Simulation summary

With r2SCAN+U, we obtain for K2NaFeF6 (space group #225) a net moment of 0.00 μB/formula unit. With r²SCAN, we obtain for VCrRuSi (space group #216) a net moment of 1.0 μB/formula unit.